DFT results

Sn3SiGe4 (P-43m) by DFT-PBEsol => unit cell volume 212.4 Å³, number of atoms in the cell 8